Calculated properties

MnPt4CoNi3 [Imm2] was studied in hybrid DFT (HSE06) (remark: another spin order may be lower), where its magnetic moment equals 10.38 μB per formula unit.

Li4Mn3GeP2 [P4mm] was studied in DFT (r2SCAN), where its magnetic moment per formula unit equals 0.00 μB.

LiMg4AlV4O10 [P21/m] was studied in r2SCAN+U, where its magnetic moment equals 0.00 μB per formula unit.

K2Mg2Be3F12 [P213] was studied in DFT (r2SCAN), where its magnetic moment equals 0.00 μB per formula unit.